r2SCAN+D4 run on monoclinic HgNO3 (mercury(I) nitrate) (C2/m, #12) finished: unit cell volume (Z = 4) = 311.0 Å³
r2SCAN+U run on orthorhombic Sr2Ca6Mn8O23 (Pmm2, #25) finished: unit cell volume (39 atoms) = 427.4 Å³
PBEsol run on Sc3GaB (Pm-3m) finished: unit cell volume = 95.45 Å³, number of formula units Z = 1
LDA run on trigonal Na2Ga2Se3Te (P3m1, #156) finished: unit cell volume (8 atoms) = 192.4 Å³
PET-MAD-S 1.6 (machine-learned potential) run on NbTaW2Mo4 (P4/mmm) finished: unit cell volume (8 atoms) = 130.3 Å³
optB88-vdW run on monoclinic AsP5 (Cm, #8) finished: unit cell volume (Z = 2) = 252.1 Å³
r²SCAN run on orthorhombic KSrGeP2 (Fmmm, #69) finished: unit cell volume (Z = 8) = 1148 Å³, volume per atom = 28.69 Å³
PBE+U run on NaBa3VO6 (R-3c) finished: unit cell volume (hexagonal axes) = 1059 Å³, number of atoms in the cell = 66, volume per atom = 16.05 Å³
r²SCAN run on trigonal CdHfMoO6 (P312, #149) finished: unit cell volume = 114.8 Å³, number of atoms in the cell = 9
r2SCAN+D3(BJ) run on rhombohedral BeMg4S3Te2 (R3m, #160) finished: unit cell volume (hexagonal axes, 30 atoms) = 735.6 Å³
PET-MAD-S 1.6 (machine-learned potential) run on trigonal CSn3 (P3m1, #156) finished: unit cell volume = 278.6 Å³, number of formula units Z = 3
r²SCAN run on monoclinic Ta2Cr3B4 (P21/c, #14) finished: unit cell volume (Z = 2) = 177.8 Å³, volume per atom = 9.880 Å³
HSE06 run on LaAg2Zn (R-3m) finished: unit cell volume (hexagonal axes, Z = 3) = 276.5 Å³
r²SCAN run on tetragonal Zr4IrGa (P4/mcc, #124) finished: unit cell volume (12 atoms) = 246.0 Å³, volume per atom = 20.50 Å³
r2SCAN+rVV10 run on monoclinic Ag2InSbO6 (Pc, #7) finished: unit cell volume (80 atoms) = 1022 Å³
MACE-MPA-0 (machine-learned potential) run on monoclinic ScGa3Al3N7 (Cm, #8) finished: unit cell volume = 324.9 Å³, number of atoms in the cell = 28
PBE run on cubic Co3Fe (Pm-3m, #221) finished: unit cell volume = 44.43 Å³, number of formula units Z = 1, volume per atom = 11.11 Å³
r²SCAN run on alpha-cristobalite silicon(IV) oxide finished: unit cell volume (Z = 4) = 172.0 Å³
PBEsol run on monoclinic Pd3Si4 (C2/m, #12) finished: unit cell volume = 216.5 Å³, number of formula units Z = 2
HSE06+D3 run on SeF4 (P212121) finished: unit cell volume (Z = 4) = 325.6 Å³
r2SCAN+U run on monoclinic KMn2O4 (P21/m, #11) finished: unit cell volume = 189.4 Å³, number of formula units Z = 2
HSE12s run on MnNi2Ga (Fm-3m) (remark: doubtful) finished: unit cell volume = 204.8 Å³, number of formula units Z = 4
GFN1-xTB (tight binding) run on CuAu-ordered GaAlAs2 finished: unit cell volume = 91.24 Å³, number of formula units Z = 1, volume per atom = 22.81 Å³
PBEsol run on Fe5NiAl6 (Cmmm) finished: unit cell volume (Z = 2) = 275.8 Å³